## RbAu3S2 in P-3m1, in the RbAu3Se2 lattice
HSE06 results
remark: doubtful: two programs disagree under PBEsol
mean distance from the S site to its 3 nearest neighbours: 2.326 Å